## cubic Sc₃AlN (Pm3̄m)
r2SCAN results
elastic tensor component C11: 240 GPa
elastic tensor component C12: 53.9 GPa
elastic tensor component C44: 94.1 GPa

## monoclinic BaCu₃Ni₄(P₂O₇)₄ (P2)
r²SCAN+U results
D_calc: 4.30 g/cm^3

## Rb2Hg2IrO6 (P-1)
r²SCAN shifted to the HSE06 gap results
static refractive index n(0): 2.32
electronic contribution to the dielectric constant: 5.40
refractive index n (λ = 589 nm): 3.01
birefringence in the long-wavelength limit: 0.610
optical birefringence at 589 nm: 1.542
energy at which direct absorption first reaches 1 per micrometre: 1.97 eV

## triclinic Li₂PaPuCl₈ (P1̄)
r²SCAN+rVV10 results
total DOS at the Fermi energy calculated with SOC: 0.40 per eV per atom

## orthorhombic In₃GaF₆ (Fmmm)
HSE06 + SOC results
intrinsic electron or hole concentration at 900 K: 2.2e+15 cm^-3

## Mo2Ni9Zn (P4/mmm)
r2SCAN results
Drude plasma frequency: 2.52 eV
square root of the mean-square Fermi velocity: 1.68 ×10⁵ m/s
λ × ρ_0: 15.9 ×10⁻¹⁶ Ω m²
ω_p,min: 2.04 eV
largest intraband plasma frequency: 2.73 eV
ρ_0λ along the best axis: 13.3 ×10⁻¹⁶ Ω m²

## tetragonal Fe₂NiRh₉ (P4/mmm)
r2SCAN results
average partial charge on iron by Bader partitioning: 0.78 e
average partial charge on nickel by Bader partitioning: 0.29 e
average partial charge on rhodium by Bader partitioning: -0.21 e

## tetragonal RhPt₂Zn (P4/mmm)
r2SCAN results
reflectivity at 450 nm: 62 %
reflectivity at 550 nm: 70 %
reflectivity at 633 nm: 75 %
reflectivity at 650 nm: 76 %

## triclinic C₁₄H₃₂CaN₁₀O₁₆ (P1̄)
r²SCAN+rVV10 results
calculated electronic band gap: 1.95 eV

## CuGa2AsTe2 (I-4m2)
DD-r²SCANH with spin-orbit coupling results
calculated electronic band gap: 0.67 eV

## rhombohedral MgCd₆S₇ (R3m)
HSE06 results
average volume per atom: 25.1 A^3/atom

## TaNb2Te6H3 (Cm)
rVV10 results
E_f: -0.39 eV per atom

## tetragonal CrFe₂Ni₉ (P4/mmm)
OFR2 results
total magnetic moment per atom: 1.07 μ_B/atom

## tetragonal Co₃CuAl₄ (P4/mmm)
r2SCAN results
D(E_F): 0.23 per eV per atom

## tetragonal SrAuAl₃ (I4mm)
r2SCAN results
width of the hyperbolic region: 0.00 eV
mean interband ε″ (800–2500 nm): 25

## monoclinic SrGeN₂ (C2/c), calculated at 300 K
r2SCAN results
upper cut-off frequency enclosing 50% of the integrated spectral thermal conductivity κ(ω): 72 1/cm
upper cut-off frequency enclosing 90% of the integrated spectral thermal conductivity κ(ω): 216 1/cm

## rhombohedral Sc₃MgAu₄ (R3̄m)
Eliashberg theory (on r²SCAN's linear response, with PBEsol's spin-orbit correction) results
Sommerfeld constant from r2SCAN with any spin-orbit coupling correction included: 14.00 mJ/(mol K²)
T_c (anisotropic Eliashberg, r2SCAN, any SOC correction included): 1.1 K
λ: 0.59
superconducting critical temperature T_c from the isotropic Eliashberg equations: 1.1 K
intrinsic London penetration depth from r²SCAN, with any correction for spin-orbit coupling: 59 nm
intrinsic coherence length ξ_0 (r²SCAN, SOC-corrected where applicable): 427 nm

## orthorhombic La₂PdSn (Amm2)
r2SCAN results
ρλ figure of merit along the worst transport axis: 108 ×10⁻¹⁶ Ω m²

## cubic Cr₆GaGe (Pm3̄)
r2SCAN results
D_calc: 7.20 g/cm^3
energy above the lowest-energy combination of other phases: 79 meV per atom
cohesive energy per atom: 3.43 eV per atom
density of states at the Fermi level: 0.48 per eV per atom

## tetragonal Rh₂VSn(112) surface (I4/mmm), outermost layer Rh₂VSn, subsurface Rh₂VSn
r2SCAN results
specific surface energy: 1.53 J/m²

## orthorhombic KCuZrSe₃ (Cmcm), H at an interstitial site
r²SCAN with HSE06 band edges results
charge-state transition level (+1/-1) referenced to the VBM: 0.65 eV
charge-state transition level (+1/-1) under the CBM: 0.36 eV

## monoclinic Sn₆TeSe₃S₂ (C2/m)
r²SCAN+rVV10 results
Sn 5s PDOS per atom integrated over occupied states: 1.8
mean energy of the filled tin 5s states measured from the Fermi level: -6.39 eV
Sn 5p PDOS per atom integrated over occupied states: 1.8
Te 5s PDOS per atom integrated over occupied states: 1.8
mean energy of the filled tellurium 5s states measured from the Fermi level: -11.63 eV
Te 5p PDOS per atom integrated over occupied states: 4.3

## Sc5GaS4 (I4/m)
r2SCAN results
Drude plasma frequency: 3.81 eV
square root of the mean-square Fermi velocity: 5.52 ×10⁵ m/s
λ × ρ_0: 19.2 ×10⁻¹⁶ Ω m²
ω_p,min: 3.57 eV
largest intraband plasma frequency: 4.25 eV
ρ_0λ along the best axis: 15.7 ×10⁻¹⁶ Ω m²

## orthorhombic Mn₄Fe₃Pd (Fmmm)
PBEsol results
D_calc: 8.902 g/cm^3
mean nearest-neighbour (NN) spacing: 2.458 Å
a-axis lattice constant: 5.614 Å
cell parameter along the b axis: 8.070 Å
c lattice constant: 8.132 Å
mean distance d_avg of the 8 nearest atoms from the Pd site: 2.464 Å

## RbAu2Tl2 (C2/m)
r2SCAN results
Drude plasma frequency: 3.70 eV
square root of the mean-square Fermi velocity: 6.17 ×10⁵ m/s
λ × ρ_0: 25.4 ×10⁻¹⁶ Ω m²
ω_p,min: 2.86 eV
largest intraband plasma frequency: 4.28 eV
ρ_0λ along the best axis: 20.5 ×10⁻¹⁶ Ω m²

## trigonal Rh₃Zn₂Sn (P3̄m1)
r2SCAN results
Rh 4d PDOS per atom integrated over occupied states: 8.7
mean energy of the filled rhodium 4d states measured from the Fermi level: -2.45 eV
Zn 3d PDOS per atom integrated over occupied states: 10
mean energy of the filled zinc 3d states measured from the Fermi level: -7.17 eV
Sn 5s PDOS per atom integrated over occupied states: 1.3
mean energy of the filled tin 5s states measured from the Fermi level: -8.73 eV

## tetragonal TiFe₂Ni (P4/mmm)
r2SCAN results
reflectivity at 450 nm: 57 %
reflectivity at 550 nm: 61 %
reflectivity at 633 nm: 60 %
reflectivity at 650 nm: 60 %

## tetragonal SrCu₂Se₄ (I4₁/a), +1.2% (001) biaxial strain
PET-OMat-S (machine-learned potential) results
total energy per atom referenced to zero strain: 1.877 meV per atom
average in-plane stress (tensile positive): 1.006 GPa

## orthorhombic Ba₇Ge₆(121) surface (Pnma), outermost layer Ba (out of BaGe), subsurface Ba, half a layer of Ba₄Ge₄, Ba₃Ge, Ge, Ge (out of BaGe) and Ba
r2SCAN results
direction-averaged surface stress (tensile positive): 0.6 N/m

## Cr2Se3S (P3m1), at 600 K
r²SCAN+rVV10 results
κ_lat: 13 W/(m·K)
lattice thermal conductivity without isotope scattering: 13 W/(m·K)
phonon thermal conductivity for a grain size of 100 nm: 8.2 W/(m·K)
lattice thermal diffusivity (D_lat): 6.3 mm²/s
volumetric heat capacity at constant volume: 2.08 MJ/(m³ K)
heat-capacity-weighted anharmonic linewidth (% of frequency): 1.4

## triclinic Hg₇InS₆Cl₅ (P1̄)
r²SCAN+rVV10, corrected for spin-orbit coupling results
calculated electronic band gap: 1.87 eV
experimental value: Hg7InS6Cl5 (triclinic): band gap = 2.54 eV

## orthorhombic Li₄Ba₆Sr₆Ag₂Sc₆Hf₃O₂₄Te₆ (F222)
HSE06 results
calculated smallest valence-to-conduction band separation at the same k-point: 3.08 eV
calculated electronic band gap E_g with SOC included: 2.78 eV